Mn$_{3}$C$_{6}$N$_{8}$S$_{3}$ (space group P$\bar{6}$, No. 174) by r2SCAN+rVV10 -> energy gain ΔE of the lowest spin order identified, collinear or noncollinear, vs. the candidate's own order 11.5 meV per magnetic atom, energy gain of noncollinear order at fixed geometry 12.7 meV per magnetic atom, angle between moments on the nearest non-collinearly aligned neighbours 120 degrees, E(lowest collinear) − E(noncollinear) 11.5 meV per magnetic atom, E(lowest coplanar or collinear) − E(noncoplanar) 0.0 meV per magnetic atom, energy gain of the most stable spin configuration, collinear or otherwise, over ferromagnetic alignment 131 meV per magnetic atom
InAl3P4 (space group P-4m2), at 2 GPa by WC -> cell volume per atom 21.1 Å^3/atom
GaAs$_{0.375}$P$_{0.625}$–In$_{0.4375}$Ga$_{0.5625}$As heterointerface, coherently strained to (110)-oriented GaAs by HSE06+SOC -> band offset CBM(In$_{0.4375}$Ga$_{0.5625}$As) − CBM(GaAs$_{0.375}$P$_{0.625}$) -0.472 eV, band offset VBM(GaAs$_{0.375}$P$_{0.625}$) − VBM(In$_{0.4375}$Ga$_{0.5625}$As) -0.414 eV, computed bandgap of GaAs$_{0.375}$P$_{0.625}$ 1.691 eV, computed bandgap of In$_{0.4375}$Ga$_{0.5625}$As 0.804 eV
MgSiO$_{3}$ perovskite, nitrogen substitutional on oxygen (N$_{\mathrm{O}}$), 8d site (0.2, 0.55, 0.7) by r2SCAN with HSE06 band edges -> number of unpaired spins in charge state +1 2, number of unpaired spins in charge state 0 1, number of unpaired spins in charge state -1 0.00